Simulation summary

- Pd2B(010)/LaScO3(100) stack: r2SCAN+rVV10 (remark: this method failed a lab check: work of separation) ideal work of separation (W_sep) 1.55 J/m²
- ThP(100)/HfN(100) stack: r2SCAN+rVV10 ideal work of separation (W_sep) 1.38 J/m², shortest film–substrate distance 2.68 angstrom, contact potential difference Φ(ThP) − Φ(HfN) 0.719 eV
- Ta2C(01−11)/CuAu(101) interface: r2SCAN+rVV10 separation work 2.99 J/m², adhesion work (no more than twice the surface energy of the metal) 2.81 J/m², equilibrium contact angle 0 degrees, metal–substrate distance 2.10 angstrom
- Pnnm FeP2(101) on Pca21 CoAsS(010): r2SCAN+rVV10 ideal work of separation (W_sep) 2.78 J/m², shortest film–substrate distance 2.18 angstrom, dipole-induced potential shift at the interface -0.18 eV
- Pmmn Cu3Al(021) on P6/mmm TaB2(10-11): r2SCAN+rVV10 ideal work of separation (W_sep) 3.00 J/m², shortest film–substrate distance 2.13 angstrom, contact potential difference Φ(Cu3Al) − Φ(TaB2) 0.38 eV
- Bi2Te2S(0001)/Ge4As2Te7(0001) stack: r2SCAN+rVV10 ideal work of separation (W_sep) 0.32 J/m², shortest film–substrate distance 3.93 angstrom
- Ca3SiO(110)/CaZn2P2(0001) stack: r2SCAN+rVV10 ideal work of separation (W_sep) 0.92 J/m², shortest film–substrate distance 2.62 angstrom, dipole-induced potential shift at the interface -1.13 eV
- Ir(100)/ZrOS(100) stack: r2SCAN+rVV10 (remark: this method failed a lab check: work of separation) ideal work of separation (W_sep) 2.57 J/m²
- Cu3Au(111) on LiGaO2(010) (β-NaFeO2 structure): r2SCAN+rVV10 (remark: this method failed a lab check: a work of adhesion's change between two substrates) separation work 1.12 J/m², adhesion work (no more than twice the surface energy of the metal) 1.12 J/m², equilibrium contact angle 108 degrees
- SrMg2As2(0001)/GaAs(111)A stack, fit 3: r2SCAN+rVV10 ideal work of separation (W_sep) 1.04 J/m², shortest film–substrate distance 2.63 angstrom, dipole-induced potential shift at the interface -0.762 eV
- YF3(111)/Au(001) interface: r2SCAN+rVV10 (remark: this method failed a lab check: a work of adhesion's change between two substrates) separation work 0.48 J/m², adhesion work (no more than twice the surface energy of the metal) 0.48 J/m², equilibrium contact angle 131 degrees
- Mg2Sn(111)/OsAl2(101) stack: r2SCAN+rVV10 ideal work of separation (W_sep) 1.86 J/m², shortest film–substrate distance 2.63 angstrom, dipole-induced potential shift at the interface -1.34 eV
- Fe(110) on Sc2Si2O7(111) (thortveitite structure): r2SCAN+rVV10 (remark: this method failed a lab check: a work of adhesion's change between two substrates) separation work 1.34 J/m², adhesion work (no more than twice the surface energy of the metal) 1.34 J/m², equilibrium contact angle 122 degrees
- GaN(11−20)/Ga(010) interface: r2SCAN+rVV10 (remark: this method failed its lab check) separation work 1.87 J/m², adhesion work (no more than twice the surface energy of the metal) 1.87 J/m²
- P-4m2 AlInAs2(100) [zincblende (110)] on I4/mmm Na4OI2(001): r2SCAN+rVV10 ideal work of separation (W_sep) 0.19 J/m², shortest film–substrate distance 3.34 angstrom, dipole-induced potential shift at the interface 0.42 eV
- YSi(010)/HfIr3(110) stack: r2SCAN+rVV10 ideal work of separation (W_sep) 4.63 J/m², shortest film–substrate distance 2.41 angstrom, contact potential difference Φ(YSi) − Φ(HfIr3) -2.29 eV
- TiW(100) [bcc (100)]/BaZrN2(001) stack: r2SCAN+rVV10 (remark: this method failed a lab check: work of separation) ideal work of separation (W_sep) 1.77 J/m²
- Al(110)/GaTe(20-1) stack: r2SCAN+rVV10 (remark: this method failed a lab check: work of separation) ideal work of separation (W_sep) 0.302 J/m²
- Pd2Si(11−21)/AgMg(110) interface: r2SCAN+rVV10 separation work 2.34 J/m², adhesion work (no more than twice the surface energy of the metal) 2.18 J/m², equilibrium contact angle 0 degrees, metal–substrate distance 2.09 angstrom
- Al(110)/RuO2(100) stack, fit 2: r2SCAN+rVV10 ideal work of separation (W_sep) 5.27 J/m², shortest film–substrate distance 1.77 angstrom, contact potential difference Φ(Al) − Φ(RuO2) -1.85 eV
- TaN(10-11) (P-62m)/PbTe(100) stack: r2SCAN+rVV10 (remark: this method failed a lab check: work of separation) ideal work of separation (W_sep) 1.26 J/m²
- Pnma Co2Si(101) on Cmcm YSi(111): r2SCAN+rVV10 ideal work of separation (W_sep) 3.40 J/m², shortest film–substrate distance 2.13 angstrom, contact potential difference Φ(Co2Si) − Φ(YSi) 1.34 eV
- TiB2(0001)/SrIn2P2(0001) stack: r2SCAN+rVV10 (remark: this method failed a lab check: work of separation) ideal work of separation (W_sep) 3.01 J/m²
- V(110)/Fe2B(101) stack, fit 2: r2SCAN+rVV10 ideal work of separation (W_sep) 5.13 J/m², shortest film–substrate distance 2.22 angstrom, contact potential difference Φ(V) − Φ(Fe2B) 0.728 eV
- Ca3GeO(121)/Y6WO12(01-12) stack: r2SCAN+rVV10 ideal work of separation (W_sep) 1.64 J/m², shortest film–substrate distance 2.27 angstrom, dipole-induced potential shift at the interface 1.53 eV
- MgCl2(0001)/Cs2TeCl6(111) stack: r2SCAN+rVV10 ideal work of separation (W_sep) 0.202 J/m², shortest film–substrate distance 3.75 angstrom, dipole-induced potential shift at the interface 0.0742 eV
- AlP(111)A/Na2O(111) stack: r2SCAN+rVV10 ideal work of separation (W_sep) 1.88 J/m², shortest film–substrate distance 1.87 angstrom, dipole-induced potential shift at the interface 4.27 eV
- P42/mnm ZnF2(100) on Pnnm OsSb2(110): r2SCAN+rVV10 ideal work of separation (W_sep) 0.714 J/m², shortest film–substrate distance 2.08 angstrom, dipole-induced potential shift at the interface 1.44 eV
- rhombohedral LaAlO3(10-14)/Na2PtO2(001) stack: r2SCAN+rVV10 ideal work of separation (W_sep) 1.10 J/m², shortest film–substrate distance 2.12 angstrom, dipole-induced potential shift at the interface 1.72 eV
- YOF(0001)/Tl(0001) interface: r2SCAN+rVV10 (remark: this method failed a lab check: a work of adhesion's change between two substrates) separation work 0.33 J/m², adhesion work (no more than twice the surface energy of the metal) 0.33 J/m², equilibrium contact angle 107 degrees
- CuBSe2(101)/cubic La2O3(110) stack: r2SCAN+rVV10 ideal work of separation (W_sep) 1.03 J/m², shortest film–substrate distance 1.30 angstrom, dipole-induced potential shift at the interface 1.92 eV
- Pm-3m Fe4N(100) on Pm-3n Nb3Te(100): r2SCAN+rVV10 ideal work of separation (W_sep) 4.00 J/m², shortest film–substrate distance 2.35 angstrom, contact potential difference Φ(Fe4N) − Φ(Nb3Te) 0.74 eV